Simulation summary

ZnInGaTe2Se2 (P1) was studied in r2SCAN meta-GGA (remark: signs depend on the cell's orientation), where its second-harmonic generation coefficient d33 equals -3.13 pm/V, its second-harmonic generation coefficient d31 equals -3.00 pm/V, its second-harmonic generation coefficient d13 equals -1.14 pm/V and its second-harmonic generation coefficient d32 equals 0.72 pm/V.
ZnSiSb2 (I-42d) was studied in r2SCAN meta-GGA (remark: signs depend on the cell's orientation), where its second-harmonic generation coefficient d14 equals 209 pm/V.
Bi2ZnPdO6 (R3) was studied in r2SCAN meta-GGA (remark: signs depend on the cell's orientation), where its second-harmonic generation coefficient d22 equals 42.9 pm/V, its second-harmonic generation coefficient d33 equals -29.7 pm/V, its second-harmonic generation coefficient d11 equals 8.71 pm/V and its second-harmonic generation coefficient d31 equals -2.10 pm/V.
Within r2SCAN meta-GGA, Zn3BeO4 (Pmn2_1) (remark: signs depend on the cell's orientation) is found to have a second-harmonic generation coefficient d33 of 5.55 pm/V, a second-harmonic generation coefficient d31 of -2.58 pm/V and a second-harmonic generation coefficient d32 of -2.55 pm/V.
Within r2SCAN meta-GGA, Na(H3PO4)(HSO4) (P2_1) (remark: signs depend on the cell's orientation) is found to have a second-harmonic generation coefficient d16 of -0.54 pm/V, a second-harmonic generation coefficient d22 of -0.34 pm/V, a second-harmonic generation coefficient d23 of -0.15 pm/V and a second-harmonic generation coefficient d14 of 0.07 pm/V.
Within r2SCAN meta-GGA, Pb4TiO6 (Cc) (remark: signs depend on the cell's orientation) is found to have a second-harmonic generation coefficient d33 of -8.91 pm/V, a second-harmonic generation coefficient d11 of 6.95 pm/V, a second-harmonic generation coefficient d13 of -6.87 pm/V, a second-harmonic generation coefficient d12 of -2.55 pm/V, a second-harmonic generation coefficient d31 of -2.21 pm/V and a second-harmonic generation coefficient d32 of 1.96 pm/V.
AgCuAl2O4 (P-6m2) was studied in r2SCAN meta-GGA (remark: signs depend on the cell's orientation), where its second-harmonic generation coefficient d22 equals 2.02 pm/V.
Within r2SCAN meta-GGA, sulvanite Cu3NbTe4 (P-43m) (remark: signs depend on the cell's orientation) is found to have a second-harmonic generation coefficient d14 of -35.3 pm/V.
Within r2SCAN meta-GGA, ZrRuTe (F-43m) (remark: signs depend on the cell's orientation) is found to have a second-harmonic generation coefficient d14 of -47.9 pm/V.
BiMg2ScO6 (R3) was studied in r2SCAN meta-GGA (remark: signs depend on the cell's orientation), where its second-harmonic generation coefficient d33 equals 10.6 pm/V, its second-harmonic generation coefficient d22 equals -8.02 pm/V, its second-harmonic generation coefficient d31 equals -3.18 pm/V and its second-harmonic generation coefficient d11 equals 2.76 pm/V.
Within r2SCAN meta-GGA, AlPO4 (I-4) (remark: signs depend on the cell's orientation) is found to have a second-harmonic generation coefficient d14 of 0.39 pm/V and a second-harmonic generation coefficient d31 of 0.14 pm/V.
In2TeS5 (P1) was studied in r2SCAN meta-GGA (remark: signs depend on the cell's orientation), where its second-harmonic generation coefficient d13 equals -14.8 pm/V, its second-harmonic generation coefficient d33 equals 11.5 pm/V, its second-harmonic generation coefficient d31 equals -10.9 pm/V, its second-harmonic generation coefficient d32 equals -9.68 pm/V, its second-harmonic generation coefficient d11 equals -8.87 pm/V and its second-harmonic generation coefficient d12 equals -6.26 pm/V.
C2H3InO5 (I-42d) was studied in r2SCAN meta-GGA (remark: signs depend on the cell's orientation), where its second-harmonic generation coefficient d14 equals 0.11 pm/V.
Within r2SCAN meta-GGA, CaLaNS (R3m) (remark: signs depend on the cell's orientation) is found to have a second-harmonic generation coefficient d22 of 8.59 pm/V, a second-harmonic generation coefficient d31 of -6.49 pm/V and a second-harmonic generation coefficient d33 of -1.41 pm/V.
BaMg3(CO3)4 (R32) was studied in r2SCAN meta-GGA (remark: signs depend on the cell's orientation), where its second-harmonic generation coefficient d11 equals 1.45 pm/V.
bismuth indate (R3c) was studied in r2SCAN meta-GGA (remark: signs depend on the cell's orientation), where its second-harmonic generation coefficient d31 equals -6.86 pm/V, its second-harmonic generation coefficient d33 equals -5.00 pm/V and its second-harmonic generation coefficient d22 equals -2.20 pm/V.
Within r2SCAN meta-GGA, Cu2Ga2Se3S (C2) (remark: signs depend on the cell's orientation) is found to have a second-harmonic generation coefficient d23 of 41.9 pm/V, a second-harmonic generation coefficient d14 of 33.8 pm/V, a second-harmonic generation coefficient d16 of -30.1 pm/V and a second-harmonic generation coefficient d22 of 7.25 pm/V.
Within r2SCAN meta-GGA, WZ indium phosphide (remark: signs depend on the cell's orientation) is found to have a second-harmonic generation coefficient d33 of 77.8 pm/V and a second-harmonic generation coefficient d31 of -27.0 pm/V.